Simulation summary

We ran r²SCAN on RuBiYO6 (space group #163) and found that its mean atomic volume is 13 Å3/atom.
When MnNi7 (space group Im-3m) is calculated with r²SCAN, the mean atomic volume is 11 Å3/atom.